Computed values

## CrTi2VO5N (P1)
r2SCAN results
magnetic moment: 0.00 μB per formula unit

## V7S12 (C2/m)
r2SCAN results
magnetic moment: 11.00 μB per formula unit

## OsOCl2 (Immm)
r2SCAN results
magnetic moment: 0.00 μB per formula unit

## MnFe6Ge6 (P6/mmm)
r2SCAN results
magnetic moment: 17.10 μB per formula unit

## Mg4TiIn5 (P4/mmm)
r2SCAN results
magnetic moment: 0.00 μB per formula unit

## Cu3V2CoO6 (C2)
PBE+U results
remark: another spin order may be lower
magnetic moment: 6.0 μB per formula unit

## WRh2Co (Ama2)
r2SCAN results
remark: another spin order may be lower
magnetic moment: 1.11 μB per formula unit

## CaAuAl (Pnma)
r2SCAN results
magnetic moment: 0.00 μB per formula unit

## Y2SiI2 (R-3m)
r2SCAN+D4 results
magnetic moment: 0.00 μB per formula unit

## LiYbW2O8 (P2/c)
r2SCAN0 results
magnetic moment: 1.00 μB per formula unit

## nickel tellurite (R-3)
r2SCAN+U results
magnetic moment: 0.00 μB per formula unit

## Ge3MoN3 (P2_1/c)
r2SCAN results
magnetic moment: 0.00 μB per formula unit